{"compound": "TiO", "space_group": "P1", "method": "r²SCAN+U shifted to the HSE06 gap", "refractive index at 589 nm (at 48° from c)": 2.94, "refractive index at 589 nm (at 34° from a)": 3.79, "refractive index at 589 nm (at 53° from c)": 4.15}
{"compound": "Cs3GeSe3", "space_group": "C2/c", "method": "r²SCAN+rVV10 shifted to the HSE06 gap", "refractive index at 589 nm (along b)": 2.26, "refractive index at 589 nm (at 18° from c)": 2.28, "refractive index at 589 nm (at 11° from a)": 2.36}
{"compound": "Bi2K3CsO5", "space_group": "Cm", "method": "r²SCAN shifted to the HSE06 gap", "refractive index at 589 nm (along a)": 1.84, "refractive index at 589 nm (perpendicular to the ab plane)": 1.91, "refractive index at 589 nm (along b)": 1.93}
{"compound": "PaIn2NaBr8", "space_group": "P2/m", "method": "r²SCAN+rVV10 shifted to the HSE06 gap", "refractive index at 589 nm (at 32° from a)": 2.20, "refractive index at 589 nm (along b)": 2.24, "refractive index at 589 nm (at 33° from c)": 2.67}
{"compound": "NpLa3P2N8", "space_group": "P-3m1", "method": "r²SCAN shifted to the HSE06 gap", "refractive index at 589 nm (across c)": 2.91, "refractive index at 589 nm (along c)": 2.85}
{"compound": "C6H11N2O4P", "space_group": "P-1", "method": "r²SCAN+rVV10 shifted to the HSE06 gap", "refractive index at 589 nm (at 28° from a)": 1.54, "refractive index at 589 nm (at 41° from b)": 1.75, "refractive index at 589 nm (at 45° from c)": 1.82}
{"compound": "C9H7N5", "space_group": "P-1", "method": "r²SCAN+rVV10 shifted to the HSE06 gap", "refractive index at 589 nm (at 53° from c)": 1.64, "refractive index at 589 nm (at 26° from a)": 1.86, "refractive index at 589 nm (at 35° from b)": 2.01}
{"compound": "RhInI6", "space_group": "C2", "method": "r²SCAN shifted to the HSE06 gap + SOC", "refractive index at 589 nm (at 30° from c)": 3.00, "refractive index at 589 nm (at 11° from a)": 3.20, "refractive index at 589 nm (along b)": 3.21}
{"compound": "GeSbS", "space_group": "Pnna", "method": "r²SCAN+rVV10 shifted to the HSE06 gap", "refractive index at 589 nm (along a)": 3.84, "refractive index at 589 nm (along b)": 3.87, "refractive index at 589 nm (along c)": 3.73}
{"compound": "(H3O)C2O2Cl2F·5H2O", "space_group": "P-1", "method": "r²SCAN+rVV10 shifted to the HSE06 gap", "refractive index at 589 nm (at 41° from b)": 1.50, "refractive index at 589 nm (at 53° from b)": 1.51, "refractive index at 589 nm (at 19° from a)": 1.58}
{"compound": "TmPm2Tl3Se6", "space_group": "C2/m", "method": "r²SCAN+rVV10 shifted to the HSE06 gap", "refractive index at 589 nm (along b)": 2.99, "refractive index at 589 nm (along a)": 2.99, "refractive index at 589 nm (perpendicular to the ab plane)": 3.07}
{"compound": "Ag2Si2O5", "space_group": "Pbcn", "method": "r²SCAN shifted to the HSE06 gap", "refractive index at 589 nm (along a)": 1.77, "refractive index at 589 nm (along b)": 1.82, "refractive index at 589 nm (along c)": 1.75}
{"compound": "C13H18O3", "space_group": "P21", "method": "r²SCAN+rVV10 shifted to the HSE06 gap", "refractive index at 589 nm (along b)": 1.63, "refractive index at 589 nm (at 26° from c)": 1.70, "refractive index at 589 nm (at 33° from a)": 1.77}
{"compound": "C6H16ClN", "space_group": "P31c", "method": "r²SCAN+rVV10 shifted to the HSE06 gap", "refractive index at 589 nm (across c)": 1.59, "refractive index at 589 nm (along c)": 1.60}
{"compound": "C11H12Cl4CuN2", "space_group": "C2/c", "method": "r²SCAN+rVV10 shifted to the HSE06 gap", "refractive index at 589 nm (at 35° from c)": 1.73, "refractive index at 589 nm (along b)": 1.77, "refractive index at 589 nm (at 46° from a)": 1.90}
{"compound": "Sc2GeS4", "space_group": "Pnma", "method": "r²SCAN shifted to the HSE06 gap", "refractive index at 589 nm (along a)": 3.06, "refractive index at 589 nm (along b)": 3.20, "refractive index at 589 nm (along c)": 3.12}
{"compound": "lead(II) iodate", "space_group": "P21/c", "method": "r²SCAN shifted to the HSE06 gap", "refractive index at 589 nm (perpendicular to the ab plane)": 2.08, "refractive index at 589 nm (along a)": 2.19, "refractive index at 589 nm (along b)": 2.19}
{"compound": "PbRb2P4O12", "space_group": "I-4", "method": "r²SCAN shifted to the HSE06 gap + SOC", "refractive index at 589 nm (across c)": 1.64, "refractive index at 589 nm (along c)": 1.67}
{"compound": "ScSe2", "space_group": "P-1", "method": "r²SCAN+rVV10 shifted to the HSE06 gap", "refractive index at 589 nm (at 41° from a)": 2.89, "refractive index at 589 nm (at 29° from c)": 3.11, "refractive index at 589 nm (at 43° from b)": 4.38}
{"compound": "Rb4AsCl", "space_group": "I41/amd", "method": "r²SCAN+rVV10 shifted to the HSE06 gap", "refractive index at 589 nm (across c)": 2.46, "refractive index at 589 nm (along c)": 2.05}
{"compound": "BiLi6RbO6", "space_group": "R-3m", "method": "r²SCAN shifted to the HSE06 gap", "refractive index at 589 nm (across c)": 1.91, "refractive index at 589 nm (along c)": 1.87}
{"compound": "RbCsSiTe2Se", "space_group": "C2/m", "method": "r²SCAN+rVV10 shifted to the HSE06 gap", "refractive index at 589 nm (along b)": 2.09, "refractive index at 589 nm (at 62° from c)": 2.30, "refractive index at 589 nm (at 24° from a)": 2.38}
{"compound": "Pu2Tl3NaSe6", "space_group": "C2/m", "method": "r²SCAN+rVV10 shifted to the HSE06 gap", "refractive index at 589 nm (at 36° from b)": 2.46, "refractive index at 589 nm (at 42° from c)": 2.79, "refractive index at 589 nm (at 39° from a)": 3.00}
{"compound": "PbBa4S5", "space_group": "I4", "method": "r²SCAN+rVV10 shifted to the HSE06 gap", "refractive index at 589 nm (across c)": 2.40, "refractive index at 589 nm (along c)": 2.43}